Simulation summary

Y2O3, Al migration by the interstitial mechanism, bixbyite, charge +1 by HSE06 (remark: this method missed its lab check) -> ΔEm for three-dimensional migration 0.81 eV
GaP (space group F-43m), Cr migration by the interstitial mechanism, zinc-blende, charge +1, unpaired electrons: 5 by r2SCAN -> ΔEm for 3D migration 0.74 eV
La2O3 (space group P-3m1), Mg migration by the vacancy mechanism, hexagonal, on La's site, paired with a vacancy of La, charge -4 by HSE06 (remark: The guest and the vacancy have formal charges of one sign, so they may repel, and be kept together only by the definition) -> migration barrier in the (0 0 1) plane 1.38 eV, max. ETS over solute jumps 0.87 eV
Si, Au migration by the interstitial mechanism, diamond-cubic, charge +1 by RPA+ on HSE06's orbitals -> ΔEm for three-dimensional migration 0.12 eV
zincblende indium phosphide, Ar hopping between interstitial positions, neutral by r2SCAN -> ΔEm for three-dimensional migration 1.03 eV
zincblende zinc selenide (space group #216), Li hopping between interstitial positions, +1 charge state by r2SCAN -> ΔEm for 3D migration 0.48 eV
monoclinic zirconia, Ni hopping between interstitial positions, neutral by RPA+ on HSE06's orbitals (remark: this method missed its lab check) -> migration barrier in the (1 0 0) plane 1.83 eV
garnet YAG, Cu hopping between interstitial positions, +1 charge state by CCSD(T) embedded in RPA+ (remark: this method missed its lab check) -> ΔEm for three-dimensional migration 0.47 eV
zincblende cadmium telluride, Ca hopping between interstitial positions, +2 charge state by r2SCAN (remark: this method missed its lab check) -> ΔEm for three-dimensional migration 1.09 eV
zincblende zinc telluride, W hopping between interstitial positions, neutral, unpaired electrons: 4 by RPA+ on r²SCAN's orbitals (remark: The search reached its limit of time before it had tried every likely hop, so a lower path is likelier than usual; this method missed its lab check) -> ΔEm for three-dimensional migration 0.75 eV
BN (space group P63/mmc), Sb migration by the interstitial mechanism, hexagonal, charge +1, unpaired electrons: 2 by r2SCAN -> migration barrier in the (0 0 1) plane 0.01 eV
AuNi4Sc (space group #216), Ni vacancy (Vac_{Ni}) diffusion, path: the easiest by r²SCAN on a learned potential's paths -> activation barrier for hopping 0.92 eV